DFT results

face-centered cubic platinum by GFN1-xTB (tight binding) → cell volume (4 atoms) 69.10 Å³, volume per atom 17.27 Å³
copper(II) sulphide [F-43m, cubic] by DFT (PBE) → unit cell volume (Z = 4) 141.8 Å³
Au8In3Sn [R3m] by HSE03 → unit cell volume (hexagonal axes) 740.6 Å³, number of formula units Z 3, volume per atom 20.57 Å³
Cd2Hg5Se7 [R3m] by WC → cell volume (hexagonal axes, Z = 3) 1240 Å³
Hf1 O5 Y2 [Cmcm, orthorhombic] by HSE06 hybrid DFT → volume of the unit cell (Z = 4) 493.8 Å³, volume per atom 15.43 Å³
Ga4Se3S [P3m1] by rev-vdW-DF2 → conventional cell volume 386.1 Å³, number of formula units Z 2
As5 Au3 In2 [R3m, rhombohedral] by r2SCAN meta-GGA → volume of the conventional unit cell (hexagonal axes) 771.8 Å³, number of formula units Z 3
Cd3 S1 Se2 [Imm2, orthorhombic] by r2SCAN meta-GGA → unit cell volume (12 atoms) 332.5 Å³
Be2 Mn1 [P63/mmc, hexagonal] by r2SCAN meta-GGA → conventional cell volume 112.2 Å³, number of formula units Z 4
Ga1 Ni1 O3 [P-1, triclinic] by r²SCAN+U → cell volume V 409.2 Å³, number of atoms in the cell 40
Fe2 Mn5 S8 [P-42m, tetragonal] by r2SCAN meta-GGA → unit cell volume (Z = 1) 318.8 Å³
Ag16 Mo1 S8 Se16 Sn7 [Pm, monoclinic] by r²SCAN+rVV10 → unit cell volume 1239 Å³, number of formula units Z 1
Ag2 Al3 Sr1 [P6/mmm, hexagonal] by optB88-vdW → unit-cell volume (6 atoms) 124.6 Å³
Gd1 Ni2 Si2 [I4/mmm, tetragonal] by r2SCAN meta-GGA → unit-cell volume (10 atoms) 150.0 Å³
Zr3AlC2 MAX phase by r2SCAN meta-GGA → unit-cell volume (12 atoms) 192.1 Å³
C5H10N2O6 [P21] by rVV10 → unit-cell volume (46 atoms) 403.6 Å³
Al3 O8 Sc1 Zn2 [Cm, monoclinic] by DFT (PBEsol) → volume of the conventional unit cell 294.6 Å³, number of formula units Z 2
Al2 B1 In3 N6 [P31m, trigonal] by PET-MAD-S 1.6 (machine-learned potential) → cell volume (Z = 1) 143.8 Å³
Fe1 Ho1 Mn1 Si2 [Cccm, orthorhombic] by r2SCAN meta-GGA → unit cell volume 306.6 Å³, number of atoms in the cell 20
Au4 La5 Y1 Zn2 [I4mm, tetragonal] by MACE-MPA-0 (machine-learned potential) → cell volume V (24 atoms) 632.3 Å³, volume per atom 26.34 Å³
TiV3Ru8Ni4 [I4/mmm] by DFT (PBEsol) → conventional cell volume (Z = 2) 401.4 Å³
Ag1 Au1 Co2 In8 [P422, tetragonal] by PET-OMat-S (machine-learned potential) → volume of the conventional unit cell (12 atoms) 250.0 Å³, volume per atom 20.83 Å³
K1 La2 Mn1 O5 [Immm, orthorhombic] by r²SCAN+rVV10 → unit cell volume (Z = 2) 273.0 Å³
calcium perrhenate [P-3m1, trigonal] by r²SCAN+D3(BJ) → volume of the unit cell 173.5 Å³, number of atoms in the cell 11